Computed values

Crystal & Symmetry & Case & Theory & Result \\
\hline
molybdenite (MoS$_2$) & P6$_3$/mmc & chlorine–oxygen defect pair (Cl$_\text{S}$–O$_\text{S}$) & r²SCAN & E(+/0) - E$_{VBM}$ 0.63 eV \\
tetragonal Mg-Pt-Ag compound Mg$_5$Pt$_4$Ag & P4/mmm & - & r²SCAN & reflectivity at 450 nm 63 %; reflectivity at 550 nm 67 %; reflectivity at 633 nm 70 %; reflectivity at 650 nm 70 % \\